## ScB3C3 in P-62m
r²SCAN results
volume of the unit cell: 71.75 Å³
number of formula units Z: 1